First-principles data

crystal & symmetry & case & method & remark & result \\
\hline
Th₄OsRhTe₂ & P2/m & 189Os Mössbauer parameters & r2SCAN+rVV10 & - & Os isomer shift relative to a ¹⁸⁹Ir source -3.41 mm/s \\
CdSiBi₂ & I-42d & - & Boltzmann equation in r2SCAN+rVV10 & without scattering by electrons; metallic, and in good metals electrons carry most of the heat; the lattice part leaves out scattering by electrons, so may be too high & κL,max/κL,min at 300 K (r2SCAN, BTE) 1.21; smallest principal value of the lattice thermal conductivity tensor at 300 K from the Boltzmann transport equation with r²SCAN 1.04 W/(m K); r2SCAN BTE lattice thermal conductivity at 300 K, averaged over x, y and z 1.18 W/(m K) \\
Ba2Cu3F12 & P-1 & - & r2SCAN & - & K/G 2.18; longitudinal sound velocity 4.44 km s⁻¹; transverse sound velocity 2.37 km s⁻¹; average elastic wave velocity vm 2.65 km s⁻¹; Debye temperature θD 334 K; minimum phonon thermal conductivity 0.92 W/(m K) \\
BaGa₁₂O₁₉ & P6₃mc & - & r2SCAN & without LO-TO splitting & highest phonon wavenumber at q = 0 (without LO–TO splitting) 753 cm^-1 \\
Fe5Sn & P-3m1 & - & r2SCAN+rVV10 & - & V/N 13.0 Å^3/atom \\
TlCuMnBr₆ & P312 & - & r2SCAN+U+rVV10 & - & V/N 27.1 Å^3/atom \\
Fe₁₅Pd (210) surface & Pm-3m & - & r2SCAN & - & E_surf 2.46 J m-2 \\
K₂Cu₂MgSe₄ & C2/m & - & r2SCAN & - & CIELAB lightness L* 41; CIELAB a* -7; CIE 1976 b* coordinate -3; chroma C* 8 \\